First-principles data

## RbCaNpBr6 (P-31c)
r2SCAN+U results
cell volume V (Z = 2): 729.2 Å³

## V$_{5}$Y$_{6}$SiO$_{24}$ (I$\bar{4}$m2)
r2SCAN+U results
cell volume V: 950.4 Å³
number of formula units Z: 2
volume per atom: 13.20 Å³

## Al$_{2}$Ru (Cmcm)
vdW-DF2 results
cell volume V (12 atoms): 176.4 Å³
volume per atom: 14.70 Å³

## VTa$_{3}$S$_{10}$ (Pmm2)
PBE results
cell volume V: 309.5 Å³
number of atoms in the cell: 14